Calculated properties

## Sc2SiS (R-3m), electrons
r²SCAN + SOC results
remark: The undoped crystal's own electrons and holes change the coefficient by 10 μV/K or more up to 10²¹ per cm³ at 300 K, up to 10²¹ at 600 K and up to 10²¹ at 900 K, and the second set's often at heavier doping and lower temperature too. Those values hang on the overlap, and on giving electrons and holes the same relaxation time. r2SCAN can close a real gap. HSE06 gives these bands no gap
maximum power factor divided by relaxation time at 300 K: 1.1 ×10¹⁰ W/(m K² s)
maximum power factor divided by relaxation time at 600 K: 4.0 ×10¹⁰ W/(m K² s)
maximum power factor divided by relaxation time at 900 K: 8.3 ×10¹⁰ W/(m K² s)

## cubic cadmium beryllium telluride (Cd3BeTe4) (P-43m), conduction-band electrons
r²SCAN + SOC results
highest power factor normalised by the relaxation time at 600 K with a Seebeck coefficient of magnitude no less than 100 microvolts per K: 3.8 ×10¹⁰ W/(m K² s)

## triclinic C12H14O16Zn3 (P-1), hole-type charge carriers
HSE06 + SOC results
remark: The holes are so heavy that they may hop rather than move in bands, which the calculation assumes
maximum power factor divided by relaxation time at 300 K: 4.2 ×10¹⁰ W/(m K² s)
maximum power factor divided by relaxation time at 600 K: 2.6 ×10¹⁰ W/(m K² s)
maximum power factor divided by relaxation time at 900 K: 2.0 ×10¹⁰ W/(m K² s)

## tetragonal ordered Mg0.4Cd0.6Se (I-4m2), hole-type charge carriers
r²SCAN + SOC results
maximum power factor divided by relaxation time at 300 K: 6.0 ×10¹⁰ W/(m K² s)
maximum power factor divided by relaxation time at 600 K: 17 ×10¹⁰ W/(m K² s)
maximum power factor divided by relaxation time at 900 K: 34 ×10¹⁰ W/(m K² s)

## monoclinic calcium tungsten oxide (Ca2W3O8) (Cm), conduction-band electrons
HSE06 + SOC results
maximum power factor divided by relaxation time at 300 K: 17 ×10¹⁰ W/(m K² s)
maximum power factor divided by relaxation time at 600 K: 24 ×10¹⁰ W/(m K² s)
maximum power factor divided by relaxation time at 900 K: 26 ×10¹⁰ W/(m K² s)

## orthorhombic calcium zirconium oxide (Ca2ZrO4) (Pbam), conduction-band electrons
HSE06 + SOC results
maximum power factor divided by relaxation time at 300 K: 5.8 ×10¹⁰ W/(m K² s)
maximum power factor divided by relaxation time at 600 K: 18 ×10¹⁰ W/(m K² s)
maximum power factor divided by relaxation time at 900 K: 29 ×10¹⁰ W/(m K² s)

## Y2MgTe4 (C2/m), holes
HSE06 + SOC results
highest power factor normalised by the relaxation time at 300 K with a Seebeck coefficient of magnitude no less than 100 microvolts per K: 5.3 ×10¹⁰ W/(m K² s)

## monoclinic Sr2ZnAsN (P21/m), hole-type charge carriers
r²SCAN + SOC results
remark: The undoped crystal's own electrons and holes change the coefficient by 10 μV/K or more up to 10¹⁸ per cm³ at 900 K, and the second set's often at heavier doping and lower temperature too. Those values hang on the gap, and on giving electrons and holes the same relaxation time. r2SCAN usually makes a gap too narrow
maximum power factor divided by relaxation time at 300 K: 8.1 ×10¹⁰ W/(m K² s)
maximum power factor divided by relaxation time at 600 K: 21 ×10¹⁰ W/(m K² s)
maximum power factor divided by relaxation time at 900 K: 32 ×10¹⁰ W/(m K² s)